formula; space group; functional; result
ZrNb5C4; P3m1; hybrid DFT (HSE06); unit cell volume (Z = 1) 135.8 Å³
SnPdLi; P4/nmm; r2SCAN+rVV10; unit cell volume (Z = 2) 114.8 Å³
AgHgInS3; C2221; r2SCAN+rVV10; unit cell volume (Z = 4) 581.8 Å³
Be5Ag8Li2Ge4SiS20; C2; hybrid DFT (HSE06); "unit cell volume 1554 Å³; number of formula units Z 2"
SiO2; I41/amd; MACE-MPA-0+D3(BJ) (machine-learned potential); "unit cell volume (Z = 4) 105.3 Å³; volume per atom 8.773 Å³"
ZnSi7AsP; R3m; r2SCAN+rVV10; "unit cell volume (hexagonal axes) 605.7 Å³; number of atoms in the cell 30"
Ag13Cu27; P1; DFT (r2SCAN); "unit cell volume (40 atoms) 536.8 Å³; volume per atom 13.42 Å³"
SrCaO2; P4/mmm; rigid-ion Morse (force field); "unit cell volume 61.35 Å³; number of formula units Z 1; volume per atom 15.34 Å³"
PtYP; F-43m; DFT (r2SCAN); unit cell volume (12 atoms) 247.7 Å³
HoPmCe2N4; P2/m; DFT (r2SCAN); "unit cell volume 126.7 Å³; number of formula units Z 1"
GeMgSeTe; P4/mmm; DFT (LDA); unit cell volume (Z = 1) 91.76 Å³
CuTi3; P4/mmm; DFT (r2SCAN); unit cell volume (4 atoms) 62.75 Å³